Zr2Ag (C2/m) was studied in r2SCAN, where its first-neighbor distance r(Ag–Ag) equals 2.93 angstrom and its Zr–Ag nearest-neighbor distance equals 2.95 angstrom.
Within r2SCAN, CoSi64 (R-3m) is found to have a Co–Si nearest-neighbor distance of 2.32 angstrom and a first-neighbor distance r(Si–Si) of 2.33 angstrom.
Within r2SCAN, Sc4PdZn2Ga (R-3m) is found to have a Sc–Pd nearest-neighbor distance of 2.85 angstrom, a Sc–Zn nearest-neighbor distance of 2.85 angstrom and a Sc–Ga nearest-neighbor distance of 2.89 angstrom.
VNi4Pd (F-43m) was studied in r2SCAN, where its first-neighbor distance r(Ni–Ni) equals 2.31 angstrom, its Ni–Pd nearest-neighbor distance equals 2.71 angstrom and its V–Ni nearest-neighbor distance equals 2.71 angstrom.
Within r2SCAN+rVV10, SrAs2Se4 (P1) is found to have an As–Se nearest-neighbor distance of 2.31 angstrom and a Sr–Se nearest-neighbor distance of 3.04 angstrom.
Within r2SCAN+rVV10, KCuThSe3 (Cmcm) is found to have a Cu–Se nearest-neighbor distance of 2.44 angstrom, a Th–Se nearest-neighbor distance of 2.89 angstrom and a K–Se nearest-neighbor distance of 3.28 angstrom.
calcite-type CoCO3 was studied in r2SCAN+U, where its C–O nearest-neighbor distance equals 1.29 angstrom and its Co–O nearest-neighbor distance equals 2.11 angstrom.
Within r2SCAN, Y6IrS4 (Cmcm) is found to have an Y–S nearest-neighbor distance of 2.72 angstrom and an Y–Ir nearest-neighbor distance of 2.77 angstrom.